DFT results

## cadmium manganese telluride Cd2MnTe3 (P3m1, no. 156)
HSE06 results
cutoff MFP giving half of the total lattice thermal conductivity at room temperature by the BTE with the HSE06 hybrid functional: 197.0 nm
τ_4ph⁻¹/τ_tot⁻¹ for heat-carrying phonons at room temperature (HSE06, Boltzmann equation): 23.6 %